r²SCAN run on GaTiV3Se8 (R3m) finished: net spin moment = 0.46 μ_B/atom
r²SCAN run on MoNi2Zn (P4/mmm) finished: bulk elastic modulus = 209 GPa
r2SCAN+rVV10 run on LaGaO3(100) [Pnma]/CdTe(110) [F-43m] finished: work per unit area to separate the interface into two free surfaces = 0.68 J/m², closest atomic contact across the interface = 2.21 Å, interfacial dipole = -0.36 eV
G0W0@r2SCAN run on K2Ni2TeO6 (C2/m), start: r²SCAN finished: G₀W₀(r²SCAN) bandgap = 4.04 eV, G0W0/r2SCAN lowest spin-allowed direct bandgap = 4.05 eV, energy separation between spin-up and spin-down conduction band edges from one-shot GW on r2SCAN = 0.00 eV, energy separation between the spin-up and spin-down valence band maxima in single-shot GW starting from r2SCAN = 0.00 eV
r²SCAN run on TaMn3 (P3m1) finished: bulk elastic modulus = 107 GPa
PET-OMat-S+D3(BJ) (machine-learned potential) run on ordered Rb0.5K0.5AuSe (P-3m1) finished: lowest optical phonon frequency at Γ (imaginary shown as negative) = 35.57 cm⁻¹
r²SCAN run on BaCaPtSi3 (Fmmm) finished: bulk elastic modulus = 72 GPa
r2SCAN+rVV10 run on Al2O3(100) [C2/m]/InP(110) [F-43m] finished: work per unit area to separate the interface into two free surfaces = 0.301 J/m², closest atomic contact across the interface = 2.91 Å, interfacial dipole = 0.255 eV
r²SCAN run on Sc3GaO6 (Cmc2_1) finished: n(Sc 3d) per atom summed over filled states = 1.2, occupied Sc 3d band centre relative to the VBM = -2.46 eV, n(Ga 4s) per atom summed over filled states = 0.5, occupied Ga 4s band centre relative to the VBM = -5.32 eV, n(Ga 4p) per atom summed over filled states = 0.8, occupied Ga 4p band centre relative to the VBM = -3.35 eV
r2SCAN+U run on GaCr2O6 (P4_2/mnm) finished: avg. Bader charge (Ga) = 2.05 e, avg. Bader charge (Cr) = 2.15 e, avg. Bader charge (O) = -1.06 e
rMS-RPBEl run on Cu6MgGe (P4/mmm) finished: density of electronic states g(E) within roughly 0.2 eV on either side of the Fermi level = 0.322 states/eV per atom
r²SCAN run on C14 Laves phase DyOs2, (10-11) surface plane, terminated by a half layer of Os over DyOs finished: direction-averaged surface stress (tensile positive) = 2.9 N/m